First-principles data

Crystal & Symmetry & Theory & Cell volume V (Z = 2) [Å³] \\
\hline
orthorhombic In$_{2}$STe$_{2}$ & No. 44 & PET-OMAD-S (machine-learned potential) & 317.3 \\